Simulation summary

r2SCAN meta-GGA gives Ta3Nb2Mo (P21/m) a real dielectric function ε1(633 nm) of -2.7 and an optical dielectric constant (imaginary part, 633 nm) of 18.
r2SCAN meta-GGA gives monoclinic BaCr5Se8 (C2/m) a net magnetic moment μ of 1.14 μB/atom.